DFT (LDA) run on AgAl7 [No. 47] finished: cell volume V = 127.7 Å³, number of formula units Z = 1, volume per atom = 15.96 Å³
r2SCAN+rVV10 run on O2RbY [No. 166] finished: volume of the conventional unit cell (hexagonal axes, Z = 3) = 202.3 Å³, volume per atom = 16.86 Å³
r2SCAN+D3(BJ)-ATM run on InSb3STe3Se2 [Cm] finished: unit cell volume (20 atoms) = 599.0 Å³, volume per atom = 29.95 Å³
DFT (PBEsol) run on Co2O7P2 [No. 12] finished: conventional cell volume (22 atoms) = 233.8 Å³
DFT (r2SCAN) run on FeSiP6 [C2/m] finished: cell volume V = 491.2 Å³, number of atoms in the cell = 32, volume per atom = 15.35 Å³
rev-vdW-DF2 run on orthorhombic GeSe finished: unit cell volume (Z = 4) = 188.8 Å³
DFT (PBEsol) run on Sn7Si [P-43m] finished: cell volume = 263.8 Å³, number of formula units Z = 1
MACE-MPA-0 (machine-learned potential) run on MnFeCo2 [Imm2] finished: volume of the conventional unit cell = 92.56 Å³, number of formula units Z = 2, volume per atom = 11.57 Å³
DFT (r2SCAN) run on Hf6N7Rb [No. 160] finished: unit cell volume (hexagonal axes) = 536.3 Å³, number of formula units Z = 3
DFT (r2SCAN) run on HfIn2Sn [No. 119] finished: cell volume (Z = 2) = 179.3 Å³, volume per atom = 22.42 Å³
MACE-MPA-0 (machine-learned potential) run on I2MgS2Sr2 [No. 139] finished: volume of the conventional unit cell (14 atoms) = 418.6 Å³
DFT (PBEsol) run on Ir3Ru [No. 44] finished: cell volume = 111.4 Å³, number of formula units Z = 2, volume per atom = 13.92 Å³
OFR2 run on GaGeLi [No. 216] finished: unit cell volume (Z = 4) = 206.8 Å³
LAK run on rock-salt EuO finished: unit cell volume (8 atoms) = 134.5 Å³
rev-vdW-DF2 run on half-Heusler LiMgSb [F-43m] finished: conventional cell volume (Z = 4) = 292.2 Å³, volume per atom = 24.35 Å³
DFT (PBEsol) run on AlRuTi2 [No. 225] finished: cell volume = 238.1 Å³, number of formula units Z = 4, volume per atom = 14.88 Å³
HSE12 run on LaPtZn [No. 194] finished: unit cell volume = 134.9 Å³, number of formula units Z = 2
DFT (r2SCAN) run on Nb2O15Sr4Ti3 [No. 166] finished: cell volume (hexagonal axes, Z = 3) = 909.4 Å³
r2SCAN+rVV10 run on FIRa [No. 129] finished: cell volume (Z = 2) = 183.1 Å³, volume per atom = 30.52 Å³
OFR2 run on TiCoNiAl [F-43m] finished: unit cell volume = 197.1 Å³, number of formula units Z = 4, volume per atom = 12.32 Å³
DFT (PBE) run on Pb3Y [No. 221] finished: volume of the conventional unit cell (4 atoms) = 118.6 Å³
DFT (r2SCAN) run on Tl4In3GaSe8 [P-42m] finished: unit cell volume = 453.7 Å³, number of formula units Z = 1
GFN1-xTB (tight binding) run on Pb4SeSnTe4 [No. 160] finished: volume of the unit cell (hexagonal axes, Z = 3) = 848.9 Å³
SevenNet-0 (machine-learned potential) run on CHf4N3 [No. 12] finished: unit cell volume = 190.2 Å³, number of formula units Z = 2, volume per atom = 11.89 Å³